Computed values

crystal	symmetry	method	remark	result
hexagonal MnCo₃	P6₃/mmc	HISS	-	net magnetic moment per formula unit 10.18 μB
ScNi2Al2Si	P3m1	r2SCAN	-	total magnetic moment per formula unit 0.00 μB
tetragonal NbVCo₂Sb₂	P-4m2	PBEsol	another spin order may be lower	magnetic moment 1.98 μB per formula unit
monoclinic Na₂Cu₂TeO₆	C2/m	r2SCAN	-	magnetic moment per formula unit 0.00 μB
cubic lutetium stannate (Lu₂Sn₂O₇)	Fd-3m	r2SCAN	-	total spin moment 0.00 μB/formula unit
hexagonal Sc₃Si₅	P-62m	r2SCAN	-	magnetic moment 0.00 μB per formula unit
Zr2Co2Ni	C2/c	r2SCAN	-	magnetic moment 0.00 μB/formula unit
orthorhombic ScTi₂Pb	Cmcm	r2SCAN	-	total magnetic moment 0.00 μB per formula unit